Simulation summary

Calculations on Zr3Ga (Pm-3n) with r²SCAN yield a DOS at EF of 0.99 per eV per atom.

Calculations on CaZrCo4P4 (P4/mmm) with r²SCAN yield a DOS at EF of 0.31 per eV per atom.

Calculations on SrMg12 (I4/mmm) with r²SCAN yield a DOS at EF of 0.34 per eV per atom.

Calculations on HfTi2P (Cmcm) with r²SCAN yield a DOS at EF of 0.71 per eV per atom.

Calculations on Sc6Pd5In (Immm) with r²SCAN yield a DOS at EF of 0.64 per eV per atom.

Calculations on Zr5Ru4Pt (P4/mmm) with r²SCAN yield a DOS at EF of 0.61 per eV per atom.

Calculations on IrAuSn2 (P-3m1) with r²SCAN yield a DOS at EF of 0.38 per eV per atom.

With r²SCAN, we obtain for TiMo2Ge6 (C222) a DOS at EF of 0.32 per eV per atom.

With r²SCAN, we obtain for Mg2NbRh5B2 (P4/mbm) a DOS at EF of 0.35 per eV per atom.

With r²SCAN, we obtain for BaSr4Al5Sn (P-6m2) a DOS at EF of 0.38 per eV per atom.

Calculations on Ba2GaTeS5 (Cmc21) with r²SCAN+rVV10 yield a DOS at EF of 0.057 per eV per atom.

With r²SCAN, we obtain for PtCu5 (Cm) a DOS at EF of 0.32 per eV per atom.

With r²SCAN, we obtain for HfAlSi (Cmcm) a DOS at EF of 0.40 per eV per atom.

Calculations on Ga4Sn (I4/mmm) with r²SCAN yield a DOS at EF of 0.36 per eV per atom.

With r²SCAN+rVV10, we obtain for nickel(II) selenide (NiSe) (R-3m) a DOS at EF of 0.74 per eV per atom.

With r²SCAN, we obtain for ScPtAl2 (Cmcm) a DOS at EF of 0.37 per eV per atom.

With r²SCAN, we obtain for Cu7Se2S2 (Cmmm) a DOS at EF of 0.52 per eV per atom.

With r²SCAN, we obtain for VFe4Ga (Cmmm) a DOS at EF of 0.63 per eV per atom.

Calculations on RbPTeSe3 (C2/m) with r²SCAN+rVV10 yield a DOS at EF of 0.30 per eV per atom.

With r²SCAN, we obtain for VRh2Ir (Amm2) a DOS at EF of 0.49 per eV per atom.

With r²SCAN, we obtain for NbWMo (C2/m) a DOS at EF of 0.46 per eV per atom.

With r²SCAN, we obtain for Sc4HfAg3 (P4/mmm) a DOS at EF of 0.89 per eV per atom.

With r²SCAN, we obtain for Pt2NiSn (I4/mmm) a DOS at EF of 0.45 per eV per atom.

Calculations on Sc2MgSn3 (C2/c) with r²SCAN yield a DOS at EF of 0.44 per eV per atom.